DFT results

When tetragonal lanthanum gallium nitride (La4Ga2N) (#139) is calculated with DFT (r2SCAN), the C_abs/V of a small sphere in water (400–700 nm) is 20 μm²/μm³ and the C_abs/V of a small sphere in water (700–1350 nm) is 5.4 μm²/μm³.